Computed values

When rhombohedral In3Ga4P3Sb4 (R3m, #160) (pressurized to 2 GPa) is calculated with r2SCAN, the lattice parameter a is 4.212 angstrom, the cell parameter along the c axis is 73.01 angstrom, the crystal density is 5.345 g cm⁻³, the mean nearest-neighbor separation is 2.534 angstrom, the minimum distance from Ga to its nearest neighbors is 2.346 angstrom and the longest Ga bond length in the first coordination shell is 2.633 angstrom.

We ran r2SCAN on LiScAgIn (F-43m) and found that its enthalpy of formation is -0.41 eV per atom.

We ran HSE06 on tetragonal ordered Mg0.5Cd0.5GeP2 (I-4, #82) and found that its theoretical smallest direct gap is 2.18 eV.

When cubic calcium nitride hydride (Fd-3m, #227) is calculated with r2SCAN, the enthalpy of formation is -0.94 eV per atom.

We ran r2SCAN with spin–orbit coupling on mobile holes (h⁺) in triclinic GaSe2 (P1, #1) (remark: The undoped crystal's own electrons and holes change the coefficient by 10 μV/K or more up to 10¹⁸ per cm³ at 900 K, and the second set's often at heavier doping and lower temperature too. Those values hang on the gap, and on giving electrons and holes the same relaxation time. r2SCAN usually makes a gap too narrow. HSE06 gives these bands a gap of 1.57 eV) and found that its thermopower at 900 K for a doping level of 1e+18 cm⁻³ is 357 μV K⁻¹, its thermopower at 900 K for a doping level of 1e+19 cm⁻³ is 519 μV K⁻¹, its thermopower at 900 K for a doping level of 1e+20 cm⁻³ is 328 μV K⁻¹ and its thermopower at 900 K for a doping level of 1e+21 cm⁻³ is 144 μV K⁻¹.

When orthorhombic TaPt (Pmma, #51) ([001] axis strained uniaxially by -1%) is calculated with HSE06, the V/N is 16.0 Å³ per atom.

We ran r2SCAN on rhombohedral CmZn3As3 (R-3, #148) and found that its EFG Vzz (Zn) is -1.27 ×10²¹ V/m², its quadrupole asymmetry parameter for zinc is 0.95, its absolute value of the nuclear quadrupole coupling constant of zinc is 3.76 MHz, its highest ν_NQR(Zn) is 1.00 MHz, its EFG Vzz (As) is 3.97 ×10²¹ V/m² and its quadrupole asymmetry parameter for arsenic is 0.48.

We ran r2SCAN on orthorhombic Cs2AgZn(SCN)5 (Pmn2_1, #31) and found that its elastic constant C11 is 24.1 GPa, its elastic constant C12 is 9.2 GPa, its elastic constant C13 is 11.1 GPa, its elastic constant C22 is 17.0 GPa, its elastic constant C23 is 6.2 GPa and its elastic constant C33 is 18.4 GPa.

We ran HSE06 on B_{Al} in a-O0.625Al0.25Hf0.125 (remark: this method failed its lab check; a learned potential made the glass; the carrier often lies away from the defect) and found that its σ of ε(+1/0) − E_VBM over sites is 0.24 eV and its σ of ε(0/-1) − E_VBM over sites is 0.17 eV.

When CuV2Te4 (Pm) is calculated with r2SCAN+rVV10, the magnetic moment is 0.52 Bohr magnetons per atom.

We ran BEEF-vdW on Al_{Sb} (q = 0) in orthorhombic ordered In0.75Al0.25As0.75Sb0.25 (Pmm2, #25) (32-atom host supercell) (remark: doubtful: the moment doesn't fit the electron count, so bands are partly filled on this k-mesh) and found that its cell spin magnetic moment is 0.912 μ_B and its highest spin magnetic moment among all atomic sites is 0.067 μ_B.

We ran r2SCAN on cubic cesium hexafluoroplatinate(IV) (Fm-3m, #225) and found that its CBM effective mass is 3.80 mₑ.

When Mg2MnSc3S8 (C2/m) is calculated with r2SCAN, the density-of-states mass of conduction electrons is 0.98 mₑ, the effective DOS Nc (T = 300 K) is 2.4e+19 per cm³, the ΔE to next CB (same spin) is 1.81 eV, the energy separation to the opposite-spin conduction band minimum is 1.10 eV, the effective mass of holes is 1.5 mₑ and the valence-band density-of-states effective mass is 1.3 mₑ.

We ran DD-r2SCANH on As substituting for Sb in RbKNaSb (P-3m1) (1 in 8) and found that its theoretical widest band gap in the vicinity of the Fermi level is 1.350 eV and its theoretical E_LUMO − E_HOMO is 1.350 eV.

We ran r2SCAN on monoclinic Ag3IrF8 (C2, #5) and found that its formation energy relative to the convex hull is 30 meV/atom, its atomisation energy per atom is 3.33 eV per atom, its crystal density is 6.25 g cm⁻³ and its spin-orbit-corrected formation energy per atom is -1.448 eV per atom.

When monoclinic Ca3Ni4Sn2 (C2/m, #12) is calculated with r2SCAN, the CIE 1976 lightness is 75, the color coordinate a* is 2, the b* coordinate in CIELAB colour space is 0.00 and the C* (CIELAB color) is 2.

When rhombohedral PdPtBi6 (R-3, #148) is calculated with r2SCAN+rVV10, the per-atom electron population of the occupied Pd(4d) states is 9.3, the Pd 4d-band center vs. EF (occupied states) is -3.27 eV, the per-atom electron population of the occupied Pt(5d) states is 9.0, the Pt 5d-band center vs. EF (occupied states) is -3.51 eV, the per-atom electron population of the occupied Bi(6s) states is 1.9 and the Bi 6s-band center vs. EF (occupied states) is -10.87 eV.

When tetragonal YNi3Si3 (I4/mmm, #139) is calculated with r2SCAN, the per-atom electron population of the occupied Y(4d) states is 2.3, the Y 4d-band center vs. EF (occupied states) is -2.96 eV, the per-atom electron population of the occupied Ni(3d) states is 8.9, the Ni 3d-band center vs. EF (occupied states) is -2.71 eV, the per-atom electron population of the occupied Si(3p) states is 3.0 and the Si 3p-band center vs. EF (occupied states) is -4.39 eV.

When rhombohedral MgZr(SO4)3 (R3c, #161) is calculated with r2SCAN, the electron effective mass in the ab plane is 5.0 mₑ and the me* along c is 4.3 mₑ.

When BaRh2(P2O7)2 (P-1) is calculated with r2SCAN, the ε(0) is 6.7.

When triclinic C9H10Br3NO (P-1, #2) is calculated with r2SCAN+rVV10, the Pugh's ratio B/G is 1.62, the longitudinal sound velocity is 3.18 km/s, the S-wave velocity VS is 1.85 km/s, the average sound velocity is 2.05 km/s, the θD is 276 K and the minimal lattice thermal conductivity (k_min) is 0.78 W/m-K.

When triclinic C6H8O4 (P1, #1) (+3.6% (010) biaxial strain) is calculated with SCAN+rVV10, the theoretical energy gap is 3.77 eV.

When conduction electrons in cubic ZnRh2Se4 (Fd-3m, #227) is calculated with r2SCAN with spin–orbit coupling (remark: The undoped crystal's own electrons and holes change the coefficient by 10 μV/K or more up to 10¹⁸ per cm³ at 600 K and up to 10¹⁹ at 900 K, and the second set's often at heavier doping and lower temperature too. Those values hang on the gap, and on giving electrons and holes the same relaxation time. r2SCAN usually makes a gap too narrow. HSE06 gives these bands a gap of 1.17 eV), the thermopower at 900 K for a doping level of 1e+18 cm⁻³ is -331 μV K⁻¹, the thermopower at 900 K for a doping level of 1e+19 cm⁻³ is -354 μV K⁻¹, the thermopower at 900 K for a doping level of 1e+20 cm⁻³ is -285 μV K⁻¹ and the thermopower at 900 K for a doping level of 1e+21 cm⁻³ is -139 μV K⁻¹.

When monoclinic Ti4C3 (C2/m, #12) is calculated with r2SCAN, the resistivity ρ at 300 K is 29.0 uOhm cm.